First-principles data

[HSE06+D3] InSn3 [I-42d, #122]: volume of the conventional unit cell = 412.0 Å³, number of formula units Z = 4